At the the study of a defect (r2SCAN+rVV10, against HSE06's band edges) level, the point defect H_i in AgIn3Sb2Te2 [P-4m2, No. 115] shows a defect formation energy at mid-gap under the most favorable growth conditions of 1.48 eV.
According to r2SCAN+rVV10 with HSE06 band edges, Au vacancy in AuAlSe2 [Ibam] (in the growth that favours it most) has a defect formation energy ΔHD,q (q = 0, EF = EV) of 0.67 eV and a defect formation energy ΔHD,q (q = -1, EF = EV) of 0.74 eV.